DFT results

C24H30Ho2O18P6 (space group P-1); r2SCAN+rVV10; mean Bader basin volume V_Bader of Ho 13.3 Å3; mean Bader basin volume V_Bader of H 5.5 Å3; mean Bader basin volume V_Bader of C 10.6 Å3; mean Bader basin volume V_Bader of P 3.5 Å3; mean Bader basin volume V_Bader of O 17.9 Å3
GaZnAuAg (space group F-43m); r2SCAN; mean Bader basin volume V_Bader of Ag 17.0 Å3; mean Bader basin volume V_Bader of Au 21.2 Å3; mean Bader basin volume V_Bader of Zn 12.3 Å3; mean Bader basin volume V_Bader of Ga 13.9 Å3
Cd2Sr2NaSb3 (space group Pnma); r2SCAN+rVV10; mean Bader basin volume V_Bader of Na 11.8 Å3; mean Bader basin volume V_Bader of Sr 20.6 Å3; mean Bader basin volume V_Bader of Cd 24.9 Å3; mean Bader basin volume V_Bader of Sb 46.8 Å3
C12H8Cl2CoN4S2 (space group P-1); r2SCAN+rVV10; mean Bader basin volume V_Bader of Co 9.5 Å3; mean Bader basin volume V_Bader of C 10.3 Å3; mean Bader basin volume V_Bader of N 15.0 Å3; mean Bader basin volume V_Bader of H 6.0 Å3; mean Bader basin volume V_Bader of S 27.3 Å3; mean Bader basin volume V_Bader of Cl 30.6 Å3
IrAg3F7 (space group Cm); r2SCAN; mean Bader basin volume V_Bader of Ag 18.7 Å3; mean Bader basin volume V_Bader of Ir 12.2 Å3; mean Bader basin volume V_Bader of F 13.0 Å3
HgKF4 (space group I4/mcm); r2SCAN; mean Bader basin volume V_Bader of K 18.5 Å3; mean Bader basin volume V_Bader of Hg 17.2 Å3; mean Bader basin volume V_Bader of F 15.7 Å3
Zr3Lu4O12 (space group P-1); r2SCAN; mean Bader basin volume V_Bader of Lu 11.7 Å3; mean Bader basin volume V_Bader of Zr 10.3 Å3; mean Bader basin volume V_Bader of O 13.7 Å3
C36H36N2O3Zn (space group C2); r2SCAN+rVV10; mean Bader basin volume V_Bader of N 12.8 Å3; mean Bader basin volume V_Bader of H 6.6 Å3; mean Bader basin volume V_Bader of Zn 10.3 Å3; mean Bader basin volume V_Bader of C 10.1 Å3; mean Bader basin volume V_Bader of O 14.6 Å3
Cs2HgI2Br2 (space group P21/m); r2SCAN+rVV10; mean Bader basin volume V_Bader of Cs 39.2 Å3; mean Bader basin volume V_Bader of Hg 26.2 Å3; mean Bader basin volume V_Bader of I 55.3 Å3; mean Bader basin volume V_Bader of Br 40.3 Å3
UThNa2N4 (space group P2/m); r2SCAN; mean Bader basin volume V_Bader of Na 9.3 Å3; mean Bader basin volume V_Bader of Th 19.7 Å3; mean Bader basin volume V_Bader of U 16.1 Å3; mean Bader basin volume V_Bader of N 17.9 Å3
Mg2In3CrS8 (space group R-3m); r2SCAN; mean Bader basin volume V_Bader of Mg 6.7 Å3; mean Bader basin volume V_Bader of In 14.8 Å3; mean Bader basin volume V_Bader of Cr 10.2 Å3; mean Bader basin volume V_Bader of S 29.3 Å3
Ca6Ag2Zn (space group Fmmm); r2SCAN; mean Bader basin volume V_Bader of Ca 20.1 Å3; mean Bader basin volume V_Bader of Ag 52.4 Å3; mean Bader basin volume V_Bader of Zn 50.6 Å3
Al2Au2Tb (space group P4/nmm); r2SCAN; mean Bader basin volume V_Bader of Tb 18.1 Å3; mean Bader basin volume V_Bader of Au 31.4 Å3; mean Bader basin volume V_Bader of Al 8.2 Å3
Y2AgGa (space group Amm2); r2SCAN; mean Bader basin volume V_Bader of Y 17.9 Å3; mean Bader basin volume V_Bader of Ag 30.8 Å3; mean Bader basin volume V_Bader of Ga 30.2 Å3
Au8Cu2Pt (space group C2/m); r2SCAN; mean Bader basin volume V_Bader of Pt 17.3 Å3; mean Bader basin volume V_Bader of Cu 11.2 Å3; mean Bader basin volume V_Bader of Au 17.4 Å3
Rh2Mg3Sc3 (space group P-62m); r2SCAN; mean Bader basin volume V_Bader of Sc 12.7 Å3; mean Bader basin volume V_Bader of Mg 14.6 Å3; mean Bader basin volume V_Bader of Rh 38.2 Å3
Pt9VSc2 (space group P4/mmm); r2SCAN; mean Bader basin volume V_Bader of Sc 9.1 Å3; mean Bader basin volume V_Bader of V 9.2 Å3; mean Bader basin volume V_Bader of Pt 17.5 Å3
Ga9Mn2Sc3 (space group Immm); r2SCAN; mean Bader basin volume V_Bader of Sc 12.2 Å3; mean Bader basin volume V_Bader of Mn 14.1 Å3; mean Bader basin volume V_Bader of Ga 18.6 Å3
Sc6SnSb2Se3 (space group C2/m); r2SCAN; mean Bader basin volume V_Bader of Sc 12.0 Å3; mean Bader basin volume V_Bader of Sn 36.3 Å3; mean Bader basin volume V_Bader of Sb 36.7 Å3; mean Bader basin volume V_Bader of Se 31.1 Å3
Ir3SrBa4O12 (space group C2/m); r2SCAN; mean Bader basin volume V_Bader of Ba 23.8 Å3; mean Bader basin volume V_Bader of Sr 15.1 Å3; mean Bader basin volume V_Bader of Ir 11.3 Å3; mean Bader basin volume V_Bader of O 13.6 Å3
Al2Ga (space group Pnma); r2SCAN; mean Bader basin volume V_Bader of Ga 19.5 Å3; mean Bader basin volume V_Bader of Al 14.6 Å3
Au5Mg3 (space group Cmmm); r2SCAN; mean Bader basin volume V_Bader of Mg 5.6 Å3; mean Bader basin volume V_Bader of Au 24.5 Å3
AgPrOSe (space group P4/nmm); r2SCAN; mean Bader basin volume V_Bader of Ag 19.1 Å3; mean Bader basin volume V_Bader of Pr 18.6 Å3; mean Bader basin volume V_Bader of O 13.4 Å3; mean Bader basin volume V_Bader of Se 28.1 Å3
InGdI6 (space group C2); r2SCAN+rVV10; mean Bader basin volume V_Bader of Gd 18.2 Å3; mean Bader basin volume V_Bader of In 17.7 Å3; mean Bader basin volume V_Bader of I 48.7 Å3